DFT results

Crystal & Space group & Case & Method & Result \\
\hline
CuZrTe$_2$ & P2$_1$/m, #11 & - & r2SCAN+rVV10 & Te 5p electron count per atom (filled states) 4.5; DOS-weighted average of E − E$_F$ over occupied Te 5p states -3.52 eV \\
Ca$_6$InO$_8$ & Fm-3m, #225 & - & r²SCAN & unscreened Drude plasma frequency ħω_p 0.79 eV; lowest bulk plasmon energy 0.67 eV; optical transparency window width ΔE above the plasmon 0.00 eV; solar energy absorption of an opaque layer 90 %; T$_{vis}$ of a 10 nm film 85 %; mean interband ε″ (800–2500 nm) 1.1 \\
Ti$_2$Ta$_5$ & I4/mmm, #139 & - & r²SCAN & average volume of titanium atoms by Bader partitioning 13.8 Å3; average volume of tantalum atoms by Bader partitioning 19.6 Å3 \\
AlSi$_2$Se$_6$ & I-42d, #122 & wavelength: 555, thickness: 200 & r2SCAN+rVV10 & CIE 1976 colour parameter b* -6; C* (CIE L*C*h) 6; solar absorption efficiency of a flat surface 80 %; daylight transmittance at a film thickness of 200 nm 36 %; spectral width of the hyperbolic region 0.00 eV; polarization-dependent reflectance difference (555 nm) 1 points \\
Rb5GeO3(NH)(NH2) & P-1 & gap: HSE06, wavelength: 589, thickness: 500 & r2SCAN with independent particles and HSE06's gap, at 589 nm & refractive index n at 589 nm (below the direct band gap) 1.69; optical birefringence at λ = 589 nm (provided ħω is below the direct bandgap) 0.046 \\
Y$_2$HfRh$_2$ & P4/mbm, #127 & - & r²SCAN & Y 4d electron count per atom (filled states) 2.0; DOS-weighted average of E − E$_F$ over occupied Y 4d states -2.32 eV; Hf 5d electron count per atom (filled states) 2.8; DOS-weighted average of E − E$_F$ over occupied Hf 5d states -2.16 eV; Rh 4d electron count per atom (filled states) 8.4; DOS-weighted average of E − E$_F$ over occupied Rh 4d states -2.75 eV \\
Y$_2$CrC$_2$ & C2/m, #12 & - & r²SCAN & d$_{NN}$(Cr–C) 1.84 Å; d$_{NN}$(Y–C) 2.41 Å \\
RbCd$_4$As$_3$ & R-3m, #166 & - & r2SCAN+rVV10 & reflectance at 450 nm 40 %; reflectance at 550 nm 31 %; reflectance at 633 nm 34 %; reflectance at 650 nm 35 % \\